[r2SCAN] monoclinic V2MgS5O [Cm]: ⟨dNN⟩ for O = 1.907 angstrom, ⟨dNN⟩ for S = 2.153 angstrom